Computed values

[DFT-r2SCAN] Ag9Cu [P2/m]: cell volume V (Z = 1) = 167.4 Å³, volume per atom = 16.74 Å³
[PBE+D3(BJ)] SnCl4 [P2/c]: cell volume V (Z = 2) = 272.1 Å³